Calculated properties

compound, system, functional, Ni–host binding energy for a single guest atom [eV], ΔV_rel(Ni_i) [Å3], ΔM_tot of the cell on adding one Ni atom [Bohr magnetons]
C40 niobium disilicide, Ni interstitial (Niᵢ), DFT-r2SCAN, -0.77, 14.8, 0.00